{"compound": "ordered PbZr0.5Ti0.5O3", "space_group": "R3m", "method": "DFT-HSE06", "static relative permittivity": 134.1, "observed": "PbZr0.5Ti0.5O3 (alloy): static permittivity 1800"}
{"compound": "Hf3Ti5Zn2", "space_group": "Amm2", "method": "PBEsol+DMFT", "largest paramagnetic-state d-shell local moment at long times [μ_B]": 0.246, "largest unscreened (instantaneous) d-shell local moment [μ_B]": 1.686, "quasiparticle mass renormalization": 1.150}
{"compound": "Na3PrCl6", "space_group": "R3", "method": "DFT-HSE06", "remark": "4f levels left out", "calculated minimum direct band gap [eV]": 6.48}
{"compound": "CaV0.75Mo0.25O3", "space_group": "Pnma", "system": "random solid solution", "method": "r2SCAN+U", "mean nearest-neighbour V–O distance [angstrom]": 1.95, "mean nearest-neighbour Mo–O distance [angstrom]": 1.98}
{"compound": "Ti3SnC", "space_group": "Cmcm", "method": "DFT-r2SCAN", "C 2p orbital occupancy per atom": 3.4, "DOS-weighted average of E − E_F over occupied C 2p states [eV]": -3.60}
{"compound": "In2CrTiF8", "space_group": "P-1", "method": "r2SCAN+U+rVV10", "elastic modulus c11 [GPa]": 63.2, "elastic modulus c12 [GPa]": 23.3, "elastic modulus c13 [GPa]": 35.4, "elastic modulus c22 [GPa]": 72.8, "elastic modulus c23 [GPa]": 32.0, "elastic modulus c33 [GPa]": 58.8}
{"compound": "Y3Zn3Ga", "space_group": "Imm2", "method": "DFT-r2SCAN", "E_f [eV atom⁻¹]": -0.47}
{"compound": "Cs5AuO2S", "space_group": "P4/mmm", "method": "DFT-HSE06", "lowest Γ-point phonon frequency excluding acoustic modes (imaginary reported as negative) [cm^-1]": 21.78}
{"compound": "(10-10)-oriented Zr8NO2 surface", "space_group": "P-3m1", "system": "film thickness 5.8 Å", "method": "DFT-r2SCAN", "avg. NN distance r_NN [angstrom]": 2.115, "distance between the top and bottom atomic planes of the slab [angstrom]": 4.081, "shortest nearest-neighbor distance [angstrom]": 2.094}
{"compound": "Fe4Ni3", "space_group": "P6/mmm", "method": "DFT-r2SCAN", "log-log slope of magnetic moment versus volume": 0.40}
{"compound": "La2ScPd4Sn3", "space_group": "P-4m2", "method": "DFT-r2SCAN", "Drude plasma frequency [eV]": 2.99, "v_F,rms [×10⁵ m/s]": 3.10, "ρ_0λ product [×10⁻¹⁶ Ω m²]": 20.9, "ω_p,min [eV]": 1.88, "plasma frequency along the direction where it is highest [eV]": 3.42, "resistivity–mean free path product along the best axis [×10⁻¹⁶ Ω m²]": 16.3}
{"compound": "C2H8NNaO6P2", "space_group": "P-1", "method": "r2SCAN+rVV10", "bulk/shear modulus ratio": 2.03, "compressional wave velocity [km s⁻¹]": 4.88, "v_t [km s⁻¹]": 2.66, "Debye sound velocity v_D [km s⁻¹]": 2.97, "Debye temperature θ_D [K]": 421, "minimum lattice thermal conductivity κ_min [W/(m·K)]": 1.3}
{"compound": "TaSb2", "space_group": "I4/mmm", "system": "on the lattice of HfSb2", "method": "DFT-PBEsol", "resistivity ρ at 300 K [μΩ-cm]": 28.8}
{"compound": "ordered SrMg0.5Zn1.5In2", "space_group": "P-4m2", "method": "DFT-r2SCAN", "interband ε_2 at 0.5 eV": 37, "interband ε_2 at 0.75 eV": 20, "interband ε_2 at 1 eV": 14, "interband ε_2 at 1.25 eV": 14, "interband ε_2 at 1.5 eV": 19, "interband ε_2 at 2 eV": 21}
{"compound": "strontium oxychloride (Sr4OCl6)", "space_group": "P63mc", "method": "r2SCAN and r2SCAN+rVV10", "remark": "signs depend on the cell's orientation", "EO coefficient r51 [pm/V]": -0.41, "EO coefficient r33 [pm/V]": -0.31, "EO coefficient r13 [pm/V]": -0.17}
{"compound": "monoclinic Bi2In4S9(001)/cubic La2Zr2O7(110)", "method": "r2SCAN+rVV10", "ideal work of separation [J/m^2]": 0.888, "minimum distance across the interface d_min [angstrom]": 2.11, "interface dipole potential step ΔV [eV]": 1.51}
{"compound": "Y3PdAl5", "space_group": "P-62m", "method": "DFT-r2SCAN", "absorption cross section per unit volume of a small sphere in water from 400 to 700 nm [μm²/μm³]": 14, "absorption cross section per unit volume of a small sphere in water from 700 to 1350 nm [μm²/μm³]": 4.9}
{"compound": "C4H3O2N2I", "space_group": "P21", "method": "r2SCAN+rVV10", "bulk modulus B_0 [GPa]": 16}
{"compound": "Ca2Fe7O11", "space_group": "C2/m", "method": "DFT-r2SCAN", "E_f [eV atom⁻¹]": -1.92}
{"compound": "LiBa4Sb3O12", "space_group": "Im-3m", "method": "DFT-r2SCAN", "phonon free energy at 50 K [meV per atom]": 56, "phonon free energy at 100 K [meV per atom]": 53, "phonon free energy at 200 K [meV per atom]": 41, "phonon free energy at 298 K [meV per atom]": 21, "phonon free energy at 600 K [meV per atom]": -81, "phonon free energy at 1000 K [meV per atom]": -272}
{"compound": "hexagonal BeO(0001)A on SnSe(100) (Pnma)", "method": "r2SCAN+rVV10 with HSE06 band edges", "VBM of BeO relative to SnSe [eV]": -3.82, "CBM of BeO relative to SnSe [eV]": 4.80}
{"compound": "Pd7ZnP2Te2", "space_group": "I4/mmm", "method": "DFT-r2SCAN", "width of the hyperbolic region [eV]": 0.00, "avg. Im ε_inter for λ from 800 to 2500 nm": 40}
{"compound": "AcAlTeO6", "space_group": "P-31c", "method": "DFT-r2SCAN", "atomic volume [Å3/atom]": 13.6}
{"compound": "ordered Mg0.75Zn0.25Te", "space_group": "P-43m", "system": "point defect Va_Mg", "method": "r2SCAN+rVV10 with HSE06 band edges", "remark": "further charges may be stable", "(+3/+2) defect level above the top of the valence band [eV]": 0.10, "(+3/+2) defect level below the bottom of the conduction band [eV]": 2.72, "(+2/0) defect level above the top of the valence band [eV]": 0.39, "(+2/0) defect level below the bottom of the conduction band [eV]": 2.43, "(-1/-2) defect level above the top of the valence band [eV]": 1.42, "(-1/-2) defect level below the bottom of the conduction band [eV]": 1.40}
{"compound": "a-Ta0.8Hf0.2O2.4", "method": "r2SCAN+rVV10", "remark": "a learned potential made the glass", "density [g cm⁻³]": 7.858, "Young modulus [GPa]": 99.331, "average cation CN": 5.733, "average nearest-neighbor bond length [angstrom]": 1.987, "ΔE_f [eV atom⁻¹]": -3.139}
{"compound": "Hf5In2", "system": "(100) slab, ≈13-Å-thick layer, film plane {211} in the underlying cubic frame, outermost Hf exchanged for Nb", "method": "HSEsol+SOC", "calculated VBM–CBM gap [eV]": 0.00}
{"compound": "monocalcium aluminate-II", "method": "DFT-HSE06", "calculated VBM–CBM gap [eV]": 6.26}
{"compound": "NaLu2F7", "space_group": "Cmm2", "method": "DFT-r2SCAN", "E_f [eV atom⁻¹]": -4.07}
{"compound": "Yb2Co17", "space_group": "P63/mmc", "method": "DFT-r2SCAN", "mean Yb Bader volume [Å^3]": 14.1, "mean Co Bader volume [Å^3]": 12.2}
{"compound": "C11H14BCoF4", "space_group": "Cc", "method": "r2SCAN+rVV10", "abs(C_Q) for B [MHz]": 0.049, "B NQR frequency ν_NQR (highest line) [MHz]": 0.026}
{"compound": "Mg4IrZn", "space_group": "I4/mcm", "method": "DFT-r2SCAN", "width of the hyperbolic region [eV]": 0.00, "avg. Im ε_inter for λ from 800 to 2500 nm": 27}
{"compound": "BaAs2O6", "space_group": "C2/c", "method": "DFT-r2SCAN", "bulk modulus B_0 [GPa]": 69}